Simulation summary

At the r2SCAN meta-GGA level, MgRu2O6 [P42/mnm, no. 136] (at 600 kelvin) shows a phonon frequency below which 50% of the heat is carried for a grain size of 100 nm of 109 cm^-1 and a phonon frequency below which 90% of the heat is carried for a grain size of 100 nm of 302 cm^-1.

At the r2SCAN meta-GGA level, Y2CuGa [P4/mmm, no. 123] shows a n(Y 4d) per atom summed over filled states of 2.1, an occupied Y 4d band center relative to the Fermi level of -2.06 eV, a n(Cu 3d) per atom summed over filled states of 9.7, an occupied Cu 3d band center relative to the Fermi level of -3.01 eV, a n(Ga 4s) per atom summed over filled states of 1.2 and an occupied Ga 4s band center relative to the Fermi level of -6.46 eV.

According to r2SCAN meta-GGA, ScSbO3 [R3m] has an αe of 1.53, a polaron binding energy for electrons of 116 meV, an electron-polaron mass m_pol of 0.82 m₀ and an averaged LO-phonon energy ELO of 74 meV.

According to HSE06 hybrid DFT, KSc2F7 [Cmmm, no. 65] has an ε∞ of 2.18, a refraction index of 1.48, a linear birefringence of 0.027, a normal-incidence reflectivity from ε∞ of 0.037 and an optical polarizability of 9.43 Å³ per formula unit.

At the r2SCAN+rVV10 level, Cmcm Sr3Sn2O7(100) on Pbam PbZrO3(001) shows a work per unit area to separate the interface into two free surfaces of 2.76 J m⁻², a shortest interatomic distance across the interface of 2.07 angstrom and an interface dipole of -1.12 eV.

According to r2SCAN+rVV10, Sr4PdBi2Sb2 [C2/m, no. 12] has a L* value of 75, a CIELAB red-green coordinate a* of 2, a CIELAB yellow-blue coordinate b* of 0.00 and a metric chroma C*ab of 2.

At the HSEsol level, Ag7BeHgIn23As16Se16 [P1, no. 1] shows a calculated density of 5.79 g cm⁻³ and a decomposition energy ΔEd (compound minus competing phases) of 16 meV atom⁻¹.

According to vdW-DF3-opt1, SrZnBiF [P4/nmm] (remark: doubtful: it includes the strain energy of another functional's geometry) has an E_form of -1.76 eV per atom.

According to HSE06 hybrid DFT, Sr4MgZn3 [Pmm2, no. 25] has an average DOS within approximately ±0.4 eV of the Fermi level of 0.761 states/eV per atom.

At the r2SCAN meta-GGA level, In11S16 [P-4m2, no. 115] shows an In 5s PDOS at EF (states/eV/In atom) of 0.14, an In 5p PDOS at EF (states/eV/In atom) of 0.058 and a S 3p PDOS at EF (states/eV/S atom) of 0.067.

At the r2SCAN meta-GGA level, Ba2Au3Si [Pmm2, no. 25] shows a L* value of 75, a CIELAB red-green coordinate a* of 4, a CIELAB yellow-blue coordinate b* of 8 and a metric chroma C*ab of 9.

At the r2SCAN meta-GGA level, Ti2SbO2 [I4/mmm, no. 139] shows a cell volume per atom of 13.9 Å³ per atom.

At the r2SCAN meta-GGA level, Sc2NiPdSb2 [Pm] shows a mh* along b of 0.29 m₀, a hole effective mass perpendicular to the bc plane of 0.37 m₀ and a hole effective mass along the c axis of 0.74 m₀.

At the r2SCAN meta-GGA level, N_Si at the PtSi(001)/Si(001) interface (0.84×10¹⁴ atoms/cm²) (remark: another sort of site lies lower; the reference site may not be converged; an idealized interface; this method failed its lab check) shows a dopant segregation energy (interface minus Si bulk) of -1.83 eV, a segregation energy from bulk PtSi of -2.66 eV and an impurity energy in bulk PtSi relative to bulk silicon of 0.82 eV.

According to mBEEF, Nb2V3Mo [R-3m, no. 166] has a calculated band gap of 0.00 eV.

According to r2SCAN meta-GGA, Ca5Ni4 [C2/m, no. 12] has a mean Bader basin volume V_Bader of Ca of 16.2 Å3 and a mean Bader basin volume V_Bader of Ni of 31.3 Å3.